HSE06 + spin-orbit coupling predicts that holes in the valence band of ilmenite magnesium metastannate has a Seebeck coefficient (1e+18 cm⁻³ doping, 300 K) of 745 μV/K, a Seebeck coefficient (1e+19 cm⁻³ doping, 300 K) of 547 μV/K, a Seebeck coefficient (1e+20 cm⁻³ doping, 300 K) of 350 μV/K and a Seebeck coefficient (1e+21 cm⁻³ doping, 300 K) of 168 μV/K.